| Compound | Symmetry | Method | ΔEf [eV atom⁻¹] | measured |
|---|---|---|---|---|
| Li11TiAs5 | Cm | r2SCAN | -0.83 | - |
| tremolite Ca2Mg5Si8O22(OH)2 | - | PBE+D3 | -2.81 | formation enthalpy -12306 kJ/mol (tremolite, 298 K, mostly phase equilibria) |
| Sr(OH)2 | Pnma | MS2 | -1.84 | formation enthalpy -959.4 kJ/mol (298 K) |
| Mg2Ag6In | P42/mnm | r2SCAN | -0.12 | - |
| Sc2NiAl | P4/mmm | r2SCAN | -0.47 | - |
| Zr3Ti2Zn | P4/mmm | r2SCAN | -0.07 | - |
| NpOCl2 | Immm | r2SCAN+rVV10 | -2.71 | NpOCl2 (Pbam): formation enthalpy -245.8 kcal/mol (298 K) |
| wolframite-type MnMoO4 | P2/c | LDA | -2.14 | MnMoO4 (C2/m): formation enthalpy -1192 kJ/mol (298 K) |